First-principles data

Crystal & Space group & System & Method & Result & experiment \\
\hline
Sr2MnReO6 & I4/mmm & - & r²SCAN & net magnetization 0.22 Bohr magnetons per atom & Sr2MnReO6 (double perovskite, P21/c): saturation moment per atom = 0.28 μB (4.2 K, at 5 T) \\
In$_{2}$AlAs$_{3}$ & Imm2 & (1 0 0)-oriented surface, 4.2 Å thick film & GGA-PBEsol & mean nearest-neighbor separation 2.477 angstrom; height difference between the highest and lowest nuclei in the film 2.715 angstrom; shortest interatomic contact 2.408 angstrom & - \\
NaCaSbO4 & P2/m & - & r²SCAN & cell volume per atom 12.7 Å^3/atom & - \\
zinc-blende aluminum phosphide & - & - & HSE & theoretical VBM–CBM gap 2.30 eV & band gap = 2.5 eV (sphalerite, 298 K) \\
cubic indium phosphide & F$\bar{4}$3m & ε_[001] = -1.5%, uniaxial & Vashishta (force field) & elastic strain energy 1.068 meV/atom; stress along the uniaxial loading direction (positive for tension) -0.887 GPa & - \\
Na$_{2}$Se (sodium selenide) & I4$_{1}$/acd & - & r2SCAN+rVV10 & ΔH$_{f}$ -1.18 eV/atom & Na2Se (Fm-3m): formation enthalpy = -337.7 kJ/mol (single crystal, 298.15 K, average of two measurements, solution calorimetry) \\
trigonal lithium niobate & - & (11$\bar{2}$0)-oriented surface, 10.3 Å thick film & GGA-PBE & theoretical minimum direct band gap 3.131 eV & bulk LiNbO3 (R3c): smallest direct gap = 3.8 eV (single crystal, optical absorption) \\
LuInSe$_{2}$ & R$\bar{3}$m & - & rev-vdW-DF2 & mass density 6.83 g/cm3; energy above the lowest-energy combination of other phases -8 meV/atom & - \\
LuIn$_{7}$P$_{8}$S$_{32}$ & I$\bar{4}$ & - & r²SCAN & electronic dielectric constant 5.28 & - \\
ZrMoN & P3m1 & - & GGA-PBEsol & θ$_{D}$^el 520.1 K & - \\
beta1-trinickel silicide & - & ε_[111] = +1.6%, uniaxial & GGA-PBEsol & lowest zone-center optical phonon frequency (negative if imaginary) 199.7 cm-1 & - \\
ordered GaTe$_{0.25}$Se$_{0.75}$ & P2/m & freestanding sheet, layer number N = 1 & PBE+D3(BJ) & energy of cleavage 0.30 J/m² & - \\